First-principles data

WMnCoGa (space group No. 139) | HSE06 hybrid DFT | volume of the conventional unit cell 197.9 Å³ | number of formula units Z 4
V2NbN3 (space group P-3m1) | GGA-PBEsol | unit cell volume 54.94 Å³ | number of atoms in the cell 6 | volume per atom 9.157 Å³
AgAl4 (space group No. 166) | MACE-MPA-0 (machine-learned potential) | cell volume V (hexagonal axes, 15 atoms) 250.0 Å³
LuAuGe (space group P63mc) | GGA-PBEsol | unit-cell volume (Z = 2) 116.7 Å³
HfSi (space group No. 194) | GGA-PBEsol | unit cell volume 93.33 Å³ | number of atoms in the cell 4
Rb2GeF4Br2 (space group No. 139) | GGA-PBEsol | volume of the unit cell (Z = 2) 447.8 Å³
trigonal SrGe2 | r2SCAN+D3(BJ) | unit cell volume (Z = 1) 74.94 Å³ | volume per atom 24.98 Å³
FeBC (space group P63mc) | GGA-PBE | volume of the unit cell (6 atoms) 48.33 Å³ | volume per atom 8.055 Å³
AuSnF3 (space group No. 2) | r2SCAN+rVV10 | volume of the unit cell (80 atoms) 1199 Å³ | volume per atom 14.99 Å³
Ba2InUS6 (space group P21/c) | r2SCAN meta-GGA | volume of the conventional unit cell (40 atoms) 1044 Å³
K6Au2HgO (space group C2/m) | r2SCAN meta-GGA | unit cell volume (Z = 2) 679.6 Å³
YAuSi (space group P63mc) | GGA-PBEsol | unit cell volume 119.7 Å³ | number of formula units Z 2
Fe5Co4Si3 (space group Imm2) | HISS | volume of the conventional unit cell (24 atoms) 271.1 Å³
Cs2RbI3 (space group No. 139) | PET-MAD-S 1.6 (machine-learned potential) | volume of the unit cell 672.4 Å³ | number of atoms in the cell 12
Ba2CaPoO6 (space group No. 12) | r2SCANh | cell volume (Z = 2) 313.8 Å³
ordered In0.5Ga2.5AsN4 (space group No. 111) | GGA-PBEsol | volume of the unit cell (16 atoms) 204.8 Å³ | volume per atom 12.80 Å³
phenacite-type Zn2GeO4 | GGA-PBEsol | unit cell volume (hexagonal axes, 126 atoms) 1675 Å³
Sn2PbSi (space group No. 115) | DFT-LDA | conventional cell volume 123.7 Å³ | number of formula units Z 1
Ta3VIr2 (space group Fmm2) | r2SCAN+rVV10 | unit-cell volume (Z = 4) 398.1 Å³
Pb2CdS3 (space group No. 71) | MACE-MPA-0 (machine-learned potential) | conventional cell volume (Z = 2) 299.7 Å³
HgV2P4O14 (space group P-1) | PBEsol+U (remark: doubtful) | unit cell volume 250.5 Å³ | number of formula units Z 1
Y2SiMoO8 (space group No. 82) | HSE06 hybrid DFT | unit-cell volume 277.1 Å³ | number of atoms in the cell 24 | volume per atom 11.55 Å³
cubic perovskite KNbO3 | r2SCAN0 | unit cell volume 62.40 Å³ | number of formula units Z 1
CuCrHfS4 (space group No. 10) | r2SCAN meta-GGA | unit-cell volume 126.8 Å³ | number of formula units Z 1